CsSbClF3(112) surface (I-42m), terminated by half a plane of Cl over 2 Cs, from the bulk band edges by DFT-r2SCAN -> valence band maximum below the vacuum level 6.07 eV
Pb6O10BN(010) surface (Pmmn), terminated by Pb over Pb and 2 O, from the bulk band edges by DFT-HSE06 -> valence band maximum below the vacuum level 5.23 eV
AlVMoO7 (Pnma), (010) surface, ending in 2 O over AlVMoO3, from the bulk band edges by DFT-HSE06 -> valence band maximum below the vacuum level 9.64 eV
AlAgTeSe(11-1) surface (Cc), terminated by Ag over Se, from the bulk band edges by r2SCAN+rVV10 -> valence band maximum below the vacuum level 5.47 eV